compound  space group  functional  remark  result
Sn2STe  Cm  DFT (PBEsol)  -  conventional cell volume (8 atoms) 217.0 Å³
BaAg(SeO3)2  C2/c  r2SCAN meta-GGA  -  conventional cell volume 628.4 Å³; number of atoms in the cell 40
AlHf3O12Sc3  R3  DFT (PBE)  -  conventional cell volume (hexagonal axes, Z = 3) 643.0 Å³; volume per atom 11.28 Å³
MgPd2Au  C2/m  EAM (force field)  -  conventional cell volume (Z = 2) 132.3 Å³
AlCr2LuO6  R3  HSE06 hybrid DFT  -  conventional cell volume (hexagonal axes, Z = 3) 306.5 Å³
AlInN2  Cm  DFT (PBEsol)  -  conventional cell volume (24 atoms) 306.6 Å³; volume per atom 12.77 Å³
As2Ga2In3P3  R3m  r²SCAN+D4  -  conventional cell volume (hexagonal axes) 729.5 Å³; number of formula units Z 3
BaO7P2Zn  P-1  DFT (PBEsol)  -  conventional cell volume 286.7 Å³; number of formula units Z 2
ClH3Li4O3  P21/m  DFT (PBE)  -  conventional cell volume 251.5 Å³; number of formula units Z 2
As2Mn3  P-3m1  r2SCAN meta-GGA  -  conventional cell volume 92.95 Å³; number of atoms in the cell 5; volume per atom 18.59 Å³
C2CaCuO6  P21/c  r2SCAN meta-GGA  -  conventional cell volume (20 atoms) 215.2 Å³
NbOsSb  F-43m  HSE06 hybrid DFT  -  conventional cell volume (Z = 4) 234.4 Å³
K3TaS2Se2  Fmm2  DFT (PBEsol)  -  conventional cell volume (32 atoms) 964.0 Å³
Cs3TaTe4  I-43m  r2SCAN meta-GGA  -  conventional cell volume (Z = 2) 788.0 Å³; volume per atom 49.25 Å³
N3Y2Zr  P-3m1  DFT (PBEsol)  -  conventional cell volume 79.74 Å³; number of formula units Z 1
Cr3Os  Pm-3n  DFT (PBEsol)  -  conventional cell volume 96.90 Å³; number of formula units Z 2
CsH  P63/mmc  r²SCAN+rVV10  -  conventional cell volume (4 atoms) 120.5 Å³
Co2Hf  Fd-3m  optB88-vdW  doubtful  conventional cell volume (24 atoms) 319.0 Å³
BaN4TiY2  Cmcm  r2SCAN meta-GGA  -  conventional cell volume (Z = 4) 510.4 Å³
titanite-type AlCaFO4Si  -  r²SCAN0  -  conventional cell volume 338.9 Å³; number of atoms in the cell 32; volume per atom 10.59 Å³
AlGaNb2O8  Cm  HSE06 hybrid DFT  -  conventional cell volume 288.7 Å³; number of atoms in the cell 24
BrCdS2Sb  C2/m  r2SCAN meta-GGA  -  conventional cell volume 504.4 Å³; number of atoms in the cell 20
CPbSi6  P3m1  DFT (PBEsol)  -  conventional cell volume 146.1 Å³; number of atoms in the cell 8
CoPd7  Fm-3m  SevenNet-0 (machine-learned potential)  -  conventional cell volume (Z = 4) 480.5 Å³